Calculations on As2 S1 Te2 in R-3m, No. 166 with r²SCAN+rVV10 and r²SCAN yield an α_e of 0.254, a conduction-band polaron binding energy of 5.7 meV, a conduction-band polaron mass of 0.11 mₑ and an average LO phonon energy of 23 meV.

With HSE06, we obtain for UH12C8O6 in P-1, No. 2 a computed 1L band gap of 4.62 eV.

With HSE06, we obtain for Cl4 Cu1 Mg1 in P2_1/c, No. 14 a computed bandgap energy of 2.85 eV.

With r²SCAN, we obtain for Co1 Mn1 Ni1 Si1 in F-43m, No. 216 an unscreened free-electron (Drude) plasma energy of 6.08 eV, a lowest-energy plasmon of 1.41 eV, an above-plasmon transparency window width of 0.00 eV, a percentage of solar radiation absorbed by an opaque slab of 48 %, a visible light transmittance of a 10 nm film of 25 % and a ⟨ε_2^inter⟩ (800–2500 nm) of 1.6.

With HSE06, we obtain for a cobalt atom occupying a germanium lattice site in Ag4 Ge2 Hg1 S7 in Cc, No. 9 (crystallographic site 4a located at 0.35, 0.33, 0.78) a (2-/-) charge transition level above the VBM of 0.59 eV and a (2-/-) charge transition level below the CBM of 1.03 eV.

With r²SCAN, we obtain for Ca2 Hf1 S4 in Pbam, No. 55 a v_t (polycrystal) of 2.892 km/s and a Debye temperature (elastic) of 339.0 K.

Calculations on Gd2IrAl4Ge2 in I4/mmm with r²SCAN yield a n(Al 3p) per atom summed over filled states of 2.0, an Al 3p-band center vs. E_F (occupied states) of -4.24 eV, a n(Ge 4s) per atom summed over filled states of 1.3, a Ge 4s-band center vs. E_F (occupied states) of -8.76 eV, a n(Ge 4p) per atom summed over filled states of 3.0 and a Ge 4p-band center vs. E_F (occupied states) of -2.89 eV.

Calculations on MnFe in P-6m2 with PET-OMAD-S (machine-learned potential) yield a G_Hill of 136.4 GPa, a VRH Young's modulus of 351.8 GPa, a c11 of 461.1 GPa, a c12 of 219.5 GPa, a c13 of 151.6 GPa and a c33 of 541.6 GPa.